When the Mössbauer signal from 237Np nuclei in PbNp2O8 (C2/m, monoclinic) is calculated with r²SCAN, the chemical isomer shift of neptunium with respect to NpAl2 is -71 mm/s, the eQV_zz(Np) is -220.90 mm/s, the EFG V_zz (Np) is -113 ×10²¹ V/m² and the asymmetry parameter η of the Np EFG tensor is 0.96.
When the Mössbauer signal from 237Np nuclei in Ba2CrNpO6 (Fm-3m, cubic) is calculated with r²SCAN, the chemical isomer shift of neptunium with respect to NpAl2 is -38 mm/s.
When the Mössbauer signal from 237Np nuclei in KAg2NpCl8 (P-1, triclinic) is calculated with r²SCAN, the chemical isomer shift of neptunium with respect to NpAl2 is -5 mm/s.
We ran r²SCAN on the Mössbauer signal from 237Np nuclei in Rb2Ni3NpS6 (Fmmm, orthorhombic) and found that its chemical isomer shift of neptunium with respect to NpAl2 is -3 mm/s.
When the 237Np Mössbauer spectrum of NpH2Br8 (C2/m) is calculated with r²SCAN+rVV10, the chemical isomer shift of neptunium with respect to NpAl2 is -33 mm/s.
When the Mössbauer signal from 237Np nuclei in Ca2NpN3 (C2/m, monoclinic) is calculated with r²SCAN, the chemical isomer shift of neptunium with respect to NpAl2 is -31 mm/s.
When the Mössbauer signal from 237Np nuclei in Hg2NpBr4 (P-1, triclinic) is calculated with r²SCAN, the chemical isomer shift of neptunium with respect to NpAl2 is 31 mm/s.
When the Mössbauer signal from 237Np nuclei in K3NpSn2Se6 (C2/m, monoclinic) is calculated with r²SCAN+rVV10, the chemical isomer shift of neptunium with respect to NpAl2 is -2 mm/s.
We ran r²SCAN on the Mössbauer signal from 237Np nuclei in Na4Np3PuS8 (R-3m, rhombohedral) and found that its chemical isomer shift of neptunium with respect to NpAl2 is 22 mm/s.
When the Mössbauer signal from 237Np nuclei in LiTl2Np3O12 (R-3m, rhombohedral) is calculated with r²SCAN, the chemical isomer shift of neptunium with respect to NpAl2 is -80 mm/s, the eQV_zz(Np) is 238.90 mm/s, the EFG V_zz (Np) is 122 ×10²¹ V/m² and the asymmetry parameter η of the Np EFG tensor is 0.30.
When the 237Np Mössbauer spectrum of Rb3K2NpO6 (C2/m) is calculated with r²SCAN, the chemical isomer shift of neptunium with respect to NpAl2 is -80 mm/s, the eQV_zz(Np) is -7.91 mm/s, the EFG V_zz (Np) is -4.04 ×10²¹ V/m² and the asymmetry parameter η of the Np EFG tensor is 0.50.